{"formula": "corundum-type In2S3", "case": "(10-11) facet, 8.2 Å film", "xc": "PBE+D3", "surface ionization energy [eV]": 6.70}
{"formula": "Ac3Fe4LaO12", "sg": "P42/nmc", "xc": "r2SCAN+U", "E_f [eV/atom]": -2.85}